First-principles data

crystal & symmetry & method & theoretical lowest direct bandgap [eV] \\
\hline
Sr3CdIrO6 & R-3c, rhombohedral & HSE06 hybrid DFT & 1.45 \\